Calculated properties

CaCuO2 in Cmcm by r2SCAN -> me* (DOS) 8.5 m_e, conduction-band effective DOS at 300 K 6.3e+20 cm^-3, separation between the lowest conduction band and the next one of the same spin 0.00 eV, hole effective mass 0.88 m_e, hole density-of-states effective mass 3.2 m_e, effective density of states at the valence band edge at 300 K 1.4e+20 cm^-3
Ba2Ca2Bi3 in No. 12 by r²SCAN+rVV10 -> me* (DOS) 1.2 m_e, conduction-band effective DOS at 300 K 3.2e+19 cm^-3, CB1–CB2 separation 0.39 eV, hole effective mass 0.88 m_e, hole density-of-states effective mass 1.7 m_e, effective density of states at the valence band edge at 300 K 5.6e+19 cm^-3
K2NaAlSb2 in No. 72 by r²SCAN+rVV10 -> me* (DOS) 1.0 m_e, conduction-band effective DOS at 300 K 2.5e+19 cm^-3, CB1–CB2 separation 0.95 eV, hole effective mass 1.8 m_e, hole density-of-states effective mass 4.5 m_e, effective density of states at the valence band edge at 300 K 2.4e+20 cm^-3
Cs3Pr2ScSe6 in C2/m by r²SCAN+rVV10 -> me* (DOS) 1.3 m_e, conduction-band effective DOS at 300 K 3.7e+19 cm^-3, CB1–CB2 separation 0.37 eV, hole effective mass 0.81 m_e, hole density-of-states effective mass 1.4 m_e, effective density of states at the valence band edge at 300 K 4.1e+19 cm^-3